VMoO5 [P4/n]; PBEsol; formation enthalpy: -2.16 eV per atom
Al5N2P2Sb [I-4m2, no. 119]; PBEsol; formation enthalpy: -0.53 eV per atom
AsCeOZn [P4/nmm, no. 129]; r2SCAN; formation enthalpy: -2.03 eV per atom
zinc-blende BP; BEEF-vdW, with its ensemble's spread; formation enthalpy: -0.44 eV per atom [experiment: formation enthalpy = -27.6 kcal/mol, or -0.598 eV/atom (cubic, 298 K)]
B2Mg2MoRh5 [P4/mbm, no. 127]; r2SCAN; formation enthalpy: -0.47 eV per atom
Cu4RuZr5 [P4/mmm, no. 123]; r2SCAN; formation enthalpy: -0.23 eV per atom
BeCu3Te4 [P-43m, no. 215]; r2SCAN; formation enthalpy: -0.14 eV per atom
BaF4Zn [I4/mcm, no. 140]; r2SCAN; formation enthalpy: -3.31 eV per atom